Computed values

formula	space group	theory	remark	result
sulfur	P3221	PET-OMat-S (machine-learned potential)	-	conventional cell volume (3 atoms) 103.3 Å³
Zr2Sc4VTe2	Amm2	DFT-r2SCAN	-	volume of the conventional unit cell 405.0 Å³; number of formula units Z 2
antiperovskite Sc3AlC	Pm-3m	DFT (LDA)	-	conventional cell volume 86.54 Å³; number of atoms in the cell 5
Ca3AlSb3	Pnma	r²SCAN+rVV10	-	cell volume V (28 atoms) 820.1 Å³
LaNi2Ga5	Immm	PET-OMat-S (machine-learned potential)	-	cell volume (16 atoms) 276.4 Å³
CsAuClF	C2/m	DFT-HSE06	-	unit cell volume (16 atoms) 626.1 Å³
Mo4ReS6Te4	R3m	rev-vdW-DF2	-	volume of the conventional unit cell (hexagonal axes, 45 atoms) 921.5 Å³
Ca2AgCd	P4/mmm	HSEsol	-	cell volume 105.3 Å³; number of atoms in the cell 4
PtAu2	C2/m	DFT-HSE06	-	unit-cell volume (12 atoms) 200.1 Å³
Sn2GeSi	R3m	GFN1-xTB (tight binding)	-	cell volume V (hexagonal axes) 334.8 Å³; number of formula units Z 3; volume per atom 27.90 Å³
Hg2SeTe	R3m	PBE+D3	-	conventional cell volume (hexagonal axes) 387.4 Å³; number of formula units Z 3; volume per atom 32.28 Å³
CsAlSi	P4/nmm	r²SCAN+rVV10	-	conventional cell volume 167.9 Å³; number of formula units Z 2
Y5Cu4Ga	P4/mmm	PET-MAD-S 1.6 (machine-learned potential)	-	conventional cell volume (10 atoms) 211.5 Å³
Ag5Pt	Pmmm	EAM (force field)	-	volume of the unit cell (6 atoms) 97.90 Å³
W2O3I4	C2/m	r²SCAN+D4	-	unit cell volume 481.7 Å³; number of formula units Z 2
Mn4PdPt	Amm2	MACE-MPA-0 (machine-learned potential)	-	volume of the unit cell (12 atoms) 162.7 Å³
Cu2BeSiTe4	I-4	DFT-HSE06	-	volume of the unit cell 402.6 Å³; number of atoms in the cell 16
PbHg3Se2Te2	Pm	DFT (LDA)	-	volume of the conventional unit cell (16 atoms) 502.6 Å³
BiRhF6	R-3	SevenNet-l3i5 (machine-learned potential)	-	volume of the unit cell (hexagonal axes, 24 atoms) 382.7 Å³
Mo4Cr3WMn4In4	P-43m	DFT-r2SCAN	doubtful	unit cell volume 263.4 Å³; number of atoms in the cell 16
Co5Pt4Ge	P4/m	DFT-r2SCAN	-	cell volume V (10 atoms) 133.9 Å³
NaPbYF6	P42nm	DFT-r2SCAN	-	unit cell volume 309.4 Å³; number of atoms in the cell 18; volume per atom 17.19 Å³
La2Ni8InGa	P-6m2	DFT-PBEsol	-	unit cell volume 181.0 Å³; number of atoms in the cell 12; volume per atom 15.08 Å³
Pb5Zn8S8	P3m1	DFT-r2SCAN	-	unit-cell volume 482.6 Å³; number of atoms in the cell 21; volume per atom 22.98 Å³
Zn2TiSnN4	Pmn21	DFT-r2SCAN	-	conventional cell volume (Z = 2) 203.4 Å³
titanium arsenide	Fm-3m	DFT (LDA)	-	unit cell volume (Z = 4) 131.5 Å³
rock-salt yttrium monosulfide	-	vdW-DF3-opt1	-	unit cell volume (Z = 4) 164.8 Å³
Nb2Ti3Mn	R-3m	DFT-HSE06	-	unit cell volume (hexagonal axes, 18 atoms) 288.9 Å³
neodymium oxysulfide	P-3m1	DFT-PBEsol	-	volume of the unit cell 87.64 Å³; number of formula units Z 1
Cs3NiO2(O2)2	P-1	r²SCAN+U	-	volume of the conventional unit cell (Z = 2) 478.0 Å³
KLi2AuO2	P1	DFT-PBE	-	volume of the conventional unit cell (12 atoms) 192.0 Å³
Ba2BiCoO5	P21/c	r²SCAN+U	-	volume of the unit cell 608.4 Å³; number of formula units Z 4